Computed values

## FeCoPd2 intermetallic (space group #139)
PET-OMat-S (machine-learned potential) results
cell volume V (Z = 2): 108.4 Å³

## TiTa2W3 intermetallic (space group #164)
EAM (force field) results
cell volume V: 101.0 Å³
number of formula units Z: 1
volume per atom: 16.83 Å³

## La2AgAu (space group R3m)
LAK results
cell volume V (hexagonal axes, 12 atoms): 396.2 Å³
volume per atom: 33.02 Å³

## gallium(III) sulfide (Ga2S3) (space group #36)
r2SCAN+D3(BJ) results
cell volume V (Z = 4): 399.1 Å³

## CuAlW2O8 (space group C2/c)
PBE results
cell volume V (48 atoms): 514.8 Å³

## Al6 As1 N3 P2 (space group #25)
PBEsol results
cell volume V (Z = 1): 148.9 Å³

## lithium zinc sulfide (Li4ZnS3) (space group #44)
r²SCAN results
cell volume V: 271.4 Å³
number of formula units Z: 2
volume per atom: 16.96 Å³

## Hg1 S1 Se1 Zn1 (space group #160)
PBE results
cell volume V (hexagonal axes): 302.6 Å³
number of atoms in the cell: 12

## B2 RhIn
HSE03 results
cell volume V: 32.80 Å³
number of atoms in the cell: 2

## Co1 Cr1 P3 Pd1 Sr1 (space group #62)
r²SCAN results
cell volume V (Z = 4): 480.8 Å³
volume per atom: 17.17 Å³

## As1 Nb2 P1 (space group #1)
r²SCAN results
cell volume V (16 atoms): 267.8 Å³
volume per atom: 16.74 Å³

## V6NiGa intermetallic (space group #200)
r²SCAN results
cell volume V: 103.9 Å³
number of atoms in the cell: 8

## neodymium gallium oxide (Nd3GaO6) (space group #36)
r²SCAN results
cell volume V (Z = 4): 597.6 Å³

## calcium aluminum germanide (Ca2Al3Ge) (space group #187)
r²SCAN results
cell volume V (6 atoms): 145.1 Å³

## Rb2AgBiF6 (space group Fm-3m)
SCAN+rVV10 results
cell volume V: 773.0 Å³
number of atoms in the cell: 40

## Cd4 S1 Se1 Te2 (space group #156)
PBE results
cell volume V: 255.7 Å³
number of formula units Z: 1

## MoAlB MAB phase
PET-OMAD-S (machine-learned potential) results
cell volume V (12 atoms): 137.5 Å³

## strontium titanium oxide (Sr4Ti3O10) (space group #139)
r²SCAN results
cell volume V (34 atoms): 429.1 Å³

## Mg2Pt9Pd intermetallic (space group #123)
r²SCAN results
cell volume V: 181.7 Å³
number of formula units Z: 1
volume per atom: 15.14 Å³

## scandium silver silicide (ScAgSi) (space group #189)
rev-vdW-DF2 results
cell volume V (Z = 3): 159.9 Å³

## titanium chromium nitride (TiCrN2) (space group #166)
PBEsol results
cell volume V (hexagonal axes): 106.3 Å³
number of formula units Z: 3

## CaScAu2Ga2 intermetallic (space group #164)
BEEF-vdW results
cell volume V (6 atoms): 125.8 Å³
volume per atom: 20.97 Å³

## cadmium mercury zinc telluride (Cd2HgZnTe4) (space group #25)
B1WC results
cell volume V: 258.5 Å³
number of formula units Z: 1

## Hf3Si4Ge7 (space group Cm)
PBEsol results
cell volume V: 519.2 Å³
number of formula units Z: 2
volume per atom: 18.54 Å³